r²SCAN, against HSE06's band edges run on Li5NbO5 (C2/m, monoclinic), N-for-O substitution finished: defect capture barrier Eb (classical) = 0.29 eV, acceptor-related emission peak energy = 1.29 eV